{"compound": "orthorhombic LuAP", "method": "HSE06", "unit cell volume [Å³]": 198.6, "number of atoms in the cell": 20}
{"compound": "hexagonal Al3CoEr2", "space_group": "No. 194", "method": "r²SCAN", "volume of the unit cell (Z = 2) [Å³]": 219.2}
{"compound": "hexagonal HgAuNi6", "space_group": "No. 187", "method": "PBEsol", "volume of the conventional unit cell (Z = 1) [Å³]": 98.72}
{"compound": "orthorhombic IrHfSi2", "space_group": "No. 31", "method": "PET-OMat-S (machine-learned potential)", "cell volume [Å³]": 122.4, "number of formula units Z": 2}